Simulation summary

With DFT (r2SCAN), we obtain for Ba3V2O3S4 (space group P63) an isochoric heat capacity (50 K) of 79 J/(mol K), an isochoric heat capacity (100 K) of 160 J/(mol K), an isochoric heat capacity (200 K) of 232 J/(mol K), an isochoric heat capacity (298 K) of 259 J/(mol K), an isochoric heat capacity (600 K) of 286 J/(mol K) and an isochoric heat capacity (1000 K) of 294 J/(mol K).
With DFT (r2SCAN), we obtain for Y₆N₅ (space group C2/m) an isochoric heat capacity (50 K) of 32 J/(mol K), an isochoric heat capacity (100 K) of 106 J/(mol K), an isochoric heat capacity (200 K) of 196 J/(mol K), an isochoric heat capacity (298 K) of 233 J/(mol K), an isochoric heat capacity (600 K) of 263 J/(mol K) and an isochoric heat capacity (1000 K) of 271 J/(mol K).